| Crystal | Space group | Case | Functional | Remark | Direction-averaged surface stress (tensile positive) [N/m] |
|---|---|---|---|---|---|
| Sc4O | Cmce | (110) surface, ending in half a plane of O over 2 Sc | DFT-r2SCAN | - | 0.3 |
| tetragonal intermetallic LaGa2Al2 | I4/mmm, No. 139 | (001) slab, terminated by half a layer of La, with Ga beneath | DFT-r2SCAN | - | 0.5 |
| Rb2WCl6 | C2/m | (20-1) surface, ending in RbCl3 over W | r2SCAN+U+rVV10 | - | 0.1 |
| HfMo2 | Fd-3m | (111) surface, ending in half a plane of Mo over Hf | DFT-r2SCAN | - | 1.6 |
| tetragonal intermetallic Co3Pt5 | P4/mmm, No. 123 | (100) slab, terminated by half a layer of Co2Pt2, with CoPt3 beneath | DFT-r2SCAN | - | 3.2 |
| YNi2P2 | I4/mmm | (001) surface, ending in half a plane of Y over P | DFT-r2SCAN | - | 2.0 |
| ZrPt3Al2 | P63/mmc | (10-10) surface, ending in PtAl over ZrPt | DFT-r2SCAN | - | 2.4 |
| orthorhombic intermetallic La3Sn7 | Cmmm, No. 65 | (151) slab, LaSn-terminated, with 2 Sn, LaSn and 2 Sn beneath | DFT-r2SCAN | - | 0.4 |
| monoclinic terbium copper sulfide (TbCuS2) | P2_1/c, No. 14 | (102) slab, Cu-terminated, with Tb beneath | DFT-r2SCAN | 4f levels left out | 0.4 |
| Cs3Nb2Cl9 | P63/mmc | (0001) surface, ending in Cs over 3 Cl | r2SCAN+rVV10 | - | 0.1 |
| cubic intermetallic Co2VAl | Fm-3m, No. 225 | (111) slab, terminated by half a layer of Al, with Co beneath | DFT-r2SCAN | - | 2.1 |
| rhombohedral intermetallic Sc4Ir3Zn | R-3m, No. 166 | (10-11) slab, terminated by half a layer of Zn, with Sc beneath | DFT-r2SCAN | - | 1.0 |